DFT results

r2SCAN predicts that Ga7AlN5As3 (P3m1) (-1.5% biaxial strain in the (0001) plane) has a lowest zone-center optical phonon frequency (negative if imaginary) of 54.83 cm^-1.

r2SCAN+rVV10 gives Rb2AuSbS4 (Pbcm, no. 57) a volume of 30.1 Å³/atom.

r2SCAN predicts that Cu2GeSe2S (Cmc21, no. 36) has an electron effective mass mn* (density of states) of 0.090 m0, an effective density of states in the conduction band at 300 K of 6.8e+17 cm⁻³, an energy separation between the two lowest conduction bands of 0.64 eV, an effective hole mass of 1.3 m0, a hole density-of-states effective mass of 2.4 m0 and a valence-band effective DOS at 300 K of 9.4e+19 cm⁻³.

r2SCAN gives Mn2RhAu6 (C2/m, no. 12) an abs(m_spin) on Mn (SOC) of 4.20 μB and an abs(m_spin) on Rh (SOC) of 0.24 μB.

r2SCAN+rVV10 predicts that the Au (111)/La2Si2O7 (001) interface has a smallest cross-interface atomic separation of 2.28 angstrom and an interface dipole Δ of 0.184 eV.

Experiment gives Ba2FeReO6 (perovskite, Fm-3m) a Curie temperature of 303 K. r2SCAN gives Ba2FeReO6 (I4/mmm) a Curie temperature (Tc) of 385 K, a mean-field transition temperature TMF of 489 K, a paramagnetic Curie temperature θp of 489 K and a magnon bandwidth of 121 meV.

HSE06+D3(BJ) predicts that ZrTiVS6 (Cm) has a volume of 18.7 Å³/atom.

r2SCAN gives AgZn3(CO3)4 (C2, no. 5) an elastic tensor component C46 of -14.4 GPa.

r2SCAN+U gives TbCrO4 (I4122) an average QTAIM atomic volume of Tb of 13.3 Å3, an average QTAIM atomic volume of Cr of 7.6 Å3 and an average QTAIM atomic volume of O of 14.7 Å3.

HISS gives the (100) surface of Ni3Sb (I4/mmm) (7.3 Å film) an electron work function of 4.68 eV.

r2SCAN gives Ba4Au3Ga (Pmm2) an electron occupation of the 4p subshell per gallium atom of 3.0 and a centroid of the occupied Ga 4p PDOS (EF = 0) of -1.41 eV.

r2SCAN gives ordered Ge0.125Si0.875 (P-43m, no. 215) a principal EFG component Vzz at the Ge site of 0.00 ×10²¹ V/m².

r2SCAN with HSE06 band edges predicts that largely disordered Be3Al/amorphous HfO2 (remark: a learned potential made the glass; doubtful) has a Schottky barrier height for holes of 4.325 eV.

r2SCAN gives Na4OBr2 (I4/mmm, no. 139) a principal EFG component Vzz at the O site of 0.64 ×10²¹ V/m², an EFG asymmetry parameter η at the O site of 0.00, an O quadrupolar coupling constant CQ (absolute value) of 0.395 MHz, a highest pure quadrupole resonance frequency of oxygen of 0.119 MHz, a principal EFG component Vzz at the Br site of -0.28 ×10²¹ V/m² and an EFG asymmetry parameter η at the Br site of 0.00.

r2SCAN predicts that Rh7Pt4Ga (P-1) has a computed band gap including spin-orbit coupling of 0.00 eV.

r2SCAN+rVV10 predicts that Ba12FeSi3S20 (Pm, no. 6) has an average Bader charge of Ba of 1.50 e, an average Bader charge of Fe of 1.12 e, an average Bader charge of Si of 2.73 e and an average Bader charge of S of -1.36 e.

r2SCAN gives NiRh3Al4 (P4/mmm, no. 123) a shortest Ni–Al bond length of 2.50 angstrom and a shortest Rh–Al bond length of 2.57 angstrom.

r2SCAN gives orthorhombic Ca2Si (Pnma, no. 62) a lattice thermal conductivity along the a axis at 300 K from the Boltzmann transport equation with r2SCAN of 2.22 W/(m·K), a lattice thermal conductivity along the b axis at 300 K (BTE, r2SCAN) of 2.54 W/(m·K), a c-axis phonon thermal conductivity κph at T = 300 K (Boltzmann transport equation, r²SCAN meta-GGA) of 2.50 W/(m·K), a mean free path above which phonons carry half of the heat at 300 K (Boltzmann transport, r²SCAN) of 12.4 nm, a lattice contribution to the thermal conductivity at 300 K (directional average, single isotope per element, r2SCAN + BTE) of 2.44 W/(m·K) and a r2SCAN BTE 4ph share of heat-carrying phonon scattering at T = 300 K of 7.3 %.

r2SCAN predicts that SrCaNCl (R-3m) has a lowest zone-center optical phonon frequency (negative if imaginary) of 54.56 cm^-1, a one-third of the trace of the high-frequency dielectric tensor of 4.312, a directionally averaged long-wavelength refractive index of 2.077 and an optical birefringence (extraordinary minus ordinary) of -0.090.

PBEsol gives Ga5AlN6 (Cmmm, no. 65) (biaxially strained by +2% in the (001) plane, cell otherwise fixed) a lowest zone-center optical phonon frequency (negative if imaginary) of 131.3 cm^-1.

PBEsol predicts that PtCd (P4/mmm, no. 123) has a N(E) within ~0.2 eV of EF of 0.274 states/eV per atom, a mean Fermi speed of 10.19 10⁵ m/s, an unscreened plasma energy averaged over polarisation directions of 7.184 eV, a free-carrier plasma energy in the ab plane of 6.626 eV, a bare c-axis plasma frequency ωp,c of 8.187 eV and a ρ × λ (directional average) of 10.84 10⁻¹⁶ Ω m².

r2SCAN + spin-orbit coupling gives Hg2CdSeS2 (Cmc21, no. 36) (remark: The undoped crystal's own electrons and holes change the coefficient by 10 μV/K or more up to 10¹⁹ per cm³ at 600 K and up to 10²⁰ at 900 K, and the second set's often at heavier doping and lower temperature too. Those values, of which some even have their sign reversed, hang on the gap, and on giving electrons and holes the same relaxation time. r2SCAN usually makes a gap too narrow. HSE06 gives these bands a gap of 0.79 eV) a Seebeck coefficient at zero doping and 300 K with 1/τ(E) ∝ DOS(E) of -397 μV K⁻¹, a Seebeck coefficient at zero doping and 600 K with 1/τ(E) ∝ DOS(E) of -172 μV K⁻¹ and a Seebeck coefficient at zero doping and 900 K with 1/τ(E) ∝ DOS(E) of -111 μV K⁻¹.

r2SCAN predicts that ordered InP0.6As0.2Sb0.2 (Cm, no. 8) (biaxial ε∥ = +0.75%, (001) plane) has an energy relative to the unstrained structure of 0.965 meV per atom and an average in-plane normal stress (+ tensile, − compressive) of 0.731 GPa.

r2SCAN predicts that La3Rh2Pt2Ge4 (Immm) has an average QTAIM atomic volume of La of 21.2 Å3, an average QTAIM atomic volume of Rh of 19.3 Å3, an average QTAIM atomic volume of Pt of 26.1 Å3 and an average QTAIM atomic volume of Ge of 18.7 Å3.

r2SCAN with HSE06 band edges gives Cl on O's site in Sr2PO3N (Pnma) (site 8d at 0.23 0.53 0.33, in the growth that favours it most) (remark: further charges may be stable) a ΔEf(q = +1) with the Fermi energy at the VBM of 0.74 eV, a ΔEf(q = 0) with the Fermi energy at the VBM of 4.10 eV and a ΔEf(q = -1) with the Fermi energy at the VBM of 7.26 eV.

r2SCAN+D3(BJ)-ATM predicts that Rb2Li2CaZnSe4 (C222, no. 21) has a computed band gap Eg of 2.70 eV.

r2SCAN with HSE06 band edges gives aluminum on the beryllium site (Al_Be) in chalcopyrite BeSnP2 (growth conditions most conducive to defect formation) a ΔEf(q = +1) with the Fermi energy at the VBM of -0.59 eV and a ΔEf(q = 0) with the Fermi energy at the VBM of 1.01 eV.

r2SCAN predicts that Ba3In3Ga (C2/m, no. 12) has a formation energy of -0.56 eV per atom.

RPBE gives Ti6N7 (0001) (P-3m1, no. 164) (remark: on (0001), O nearest to Ti, H to N) a DFT-RPBE H2O dissociation barrier starting from the gas-phase molecule of 0.40 eV and a transition-state energy ETS for dissociative adsorption of H2O with the RPBE functional of 0.40 eV.

r2SCAN gives non-crystalline FeCoB (atomic ratio Fe:Co:B = 82:8:10) (remark: a learned potential made the glass) a specific mass of 7.58 g/cc.

r2SCAN and r2SCAN+rVV10 predicts that BaSrTeS (R3m, no. 160) has a high-frequency dielectric constant ε∞ of 5.01, an ε_ion of 6.47, an index of refraction (n) of 2.24, a Δn of 0.012, a below-gap reflectance of 0.146 and an electronic polarizability αe of 18.9 Å³ per formula unit.

r2SCAN+rVV10 gives the (121) surface of C4H14MnN8O6 (P-1) (ending in O over H) an E_surf of 0.22 J/m².